Simulation summary

[r²SCAN] hexagonal ScTi2 (P-62m): magnetisation μ_0M = 0.003 T, DOS spin polarization at E_F = -22 %
[r²SCAN] cubic Ti2VMo (F-43m): magnetisation μ_0M = 0.53 T, DOS spin polarization at E_F = -3 %
[r2SCAN+rVV10] triclinic C28H22Cl2CuN6O2S2 (P-1): magnetisation μ_0M = 0.018 T
[r²SCAN] monoclinic La6NiRu2 (C2/m): magnetisation μ_0M = 0.031 T, DOS spin polarization at E_F = 12 %
[r²SCAN] cubic Ra2PdAmO6 (Fm-3m): magnetisation μ_0M = 0.39 T, DOS spin polarization at E_F = 100 %
[r²SCAN] monoclinic Cs2CuH4F10 (P2_1/c): magnetisation μ_0M = 0.047 T
[r2SCAN+U] CeGa3(BO3)4 (R32): magnetisation μ_0M = 0.059 T
[r²SCAN] orthorhombic La2YIr (Pnma): magnetisation μ_0M = 0.043 T, DOS spin polarization at E_F = -6 %